Calculated properties

r²SCAN with HSE06 band edges gives As vacancy in Cu6Hg3As4S12 (R3) (site 9b at 0.17 0.12 0.99, in the growth that favours it most) a charge-state +1 formation energy (E$_F$ at the VB maximum) of 1.50 eV, a charge-state -1 formation energy (E$_F$ at the VB maximum) of 1.80 eV, a charge-state -2 formation energy (E$_F$ at the VB maximum) of 2.76 eV and a charge-state -3 formation energy (E$_F$ at the VB maximum) of 4.04 eV.
r²SCAN with HSE06 band edges gives sulfur substituting for nitrogen in ZrMgN$_2$ (No. 166) (in the growth that favours it most) (remark: further charges may be stable) a charge-state +1 formation energy (E$_F$ at the VB maximum) of 0.22 eV and a charge-state 0 formation energy (E$_F$ at the VB maximum) of 2.26 eV.
r²SCAN with HSE06 band edges gives tin substituting for indium in AlInCu$_2$Se$_4$ (No. 121) (in the growth that favours it most) a charge-state +1 formation energy (E$_F$ at the VB maximum) of -0.15 eV, a charge-state 0 formation energy (E$_F$ at the VB maximum) of 0.67 eV and a charge-state -1 formation energy (E$_F$ at the VB maximum) of 1.86 eV.
r²SCAN with HSE06 band edges predicts that phosphorus substituting for silicon in La$_4$Si$_2$O$_7$Se$_3$ (No. 141) (in the growth that favours it most) has a charge-state +1 formation energy (E$_F$ at the VB maximum) of -0.68 eV and a charge-state -1 formation energy (E$_F$ at the VB maximum) of 4.41 eV.
r²SCAN with HSE06 band edges gives europium substituting for antimony in lapieite (NiCuSbS$_3$) (in the growth that favours it most) a charge-state 0 formation energy (E$_F$ at the VB maximum) of 1.00 eV and a charge-state -1 formation energy (E$_F$ at the VB maximum) of 1.82 eV.
r²SCAN with HSE06 band edges predicts that chlorine substituting for oxygen in ZrHf$_3$O$_8$ (No. 1) (site 1a at 0.34 0.64 0.6, in the growth that favours it most) has a charge-state +1 formation energy (E$_F$ at the VB maximum) of -1.77 eV, a charge-state 0 formation energy (E$_F$ at the VB maximum) of 3.26 eV and a charge-state -1 formation energy (E$_F$ at the VB maximum) of 8.37 eV.
r²SCAN with HSE06 band edges predicts that interstitial C in Al3BC3 (P63cm) (in the growth that favours it most) has a charge-state -3 formation energy (E$_F$ at the VB maximum) of 9.74 eV and a charge-state -4 formation energy (E$_F$ at the VB maximum) of 13.24 eV.
r²SCAN+rVV10 with HSE06 band edges gives Br on Se's site in TlSbP2Se6 (P21) (site 2a at 0.34 0.41 0.99, in the growth that favours it most) a charge-state +1 formation energy (E$_F$ at the VB maximum) of 0.00 eV and a charge-state -1 formation energy (E$_F$ at the VB maximum) of 1.99 eV.
r²SCAN with HSE06 band edges gives a sulfur-on-selenium antisite defect in ZnCu$_2$GeSe$_2$S$_2$ (No. 31) (in the growth that favours it most) a charge-state 0 formation energy (E$_F$ at the VB maximum) of 0.01 eV.
r²SCAN with HSE06 band edges gives the oxygen self-interstitial in monoclinic Sc$_2$O$_3$ (in the growth that favours it most) a charge-state +2 formation energy (E$_F$ at the VB maximum) of 1.11 eV, a charge-state +1 formation energy (E$_F$ at the VB maximum) of 1.89 eV, a charge-state 0 formation energy (E$_F$ at the VB maximum) of 2.74 eV, a charge-state -1 formation energy (E$_F$ at the VB maximum) of 5.47 eV and a charge-state -2 formation energy (E$_F$ at the VB maximum) of 7.22 eV.
r²SCAN with HSE06 band edges gives silicon substituting for aluminum in Al$_4$SrO$_7$ (No. 15) (site 8f at 0.17 0.09 0.79, in the growth that favours it most) (remark: further charges may be stable) a charge-state +1 formation energy (E$_F$ at the VB maximum) of -3.18 eV and a charge-state -1 formation energy (E$_F$ at the VB maximum) of 7.52 eV.
r²SCAN+rVV10 with HSE06 band edges gives praseodymium substituting for cadmium in stannite CdCu$_2$GeTe$_4$ (in the growth that favours it most) a charge-state +1 formation energy (E$_F$ at the VB maximum) of 1.29 eV, a charge-state 0 formation energy (E$_F$ at the VB maximum) of 1.96 eV and a charge-state -1 formation energy (E$_F$ at the VB maximum) of 3.02 eV.
r²SCAN+rVV10 with HSE06 band edges gives nitrogen substituting for selenium in SrRa$_2$Se$_3$ (No. 164) (site 1b at 0 0 0.5, in the growth that favours it most) a charge-state +2 formation energy (E$_F$ at the VB maximum) of 0.32 eV, a charge-state 0 formation energy (E$_F$ at the VB maximum) of 1.74 eV and a charge-state -1 formation energy (E$_F$ at the VB maximum) of 3.60 eV.
r²SCAN+rVV10 with HSE06 band edges gives boron substituting for silicon in Al$_2$SiTe (No. 122) (in the growth that favours it most) a charge-state 0 formation energy (E$_F$ at the VB maximum) of 1.56 eV and a charge-state -1 formation energy (E$_F$ at the VB maximum) of 1.61 eV.
r²SCAN with HSE06 band edges predicts that Mg on Er's site in ErBi2O4Cl (P4/mmm) (in the growth that favours it most) has a charge-state +1 formation energy (E$_F$ at the VB maximum) of 1.81 eV, a charge-state 0 formation energy (E$_F$ at the VB maximum) of 1.89 eV and a charge-state -1 formation energy (E$_F$ at the VB maximum) of 2.43 eV.
r²SCAN with HSE06 band edges predicts that boron substituting for silicon in Ca$_3$SiO (No. 74) (in the growth that favours it most) has a charge-state +1 formation energy (E$_F$ at the VB maximum) of 2.59 eV, a charge-state 0 formation energy (E$_F$ at the VB maximum) of 2.19 eV and a charge-state -1 formation energy (E$_F$ at the VB maximum) of 2.33 eV.